DFT results

2H-AlN
functional: vdW-DF-cx
unit-cell volume (Z = 2): 42.11 Å³